* IrTe2 [No. 58]: PET-OMat-S (machine-learned potential) conventional cell volume 148.4 Å³, number of formula units Z 2
* CCl2F2 [No. 43]: rev-vdW-DF2 cell volume V (Z = 8) 760.1 Å³, volume per atom 19.00 Å³
* Ta4Zr4Ca2C9 [No. 166]: DFT-r2SCAN conventional cell volume (hexagonal axes) 766.1 Å³, number of formula units Z 3
* ZrCu2Te3 [No. 12]: MACE-MPA-0 (machine-learned potential) unit-cell volume (24 atoms) 619.0 Å³
* IrRuO5 [No. 14]: r2SCAN+rVV10 unit-cell volume (28 atoms) 299.6 Å³
* Ti2Nb3Mo2 [C2/m]: DFT-r2SCAN volume of the unit cell 236.0 Å³, number of formula units Z 2, volume per atom 16.86 Å³
* PtSnZr2S8 [No. 12]: PET-MAD-S 1.6 (machine-learned potential) cell volume 551.7 Å³, number of atoms in the cell 24
* Mg3Cd2Zn3Te8 [Cmm2]: PET-OMat-S (machine-learned potential) volume of the unit cell (32 atoms) 1057 Å³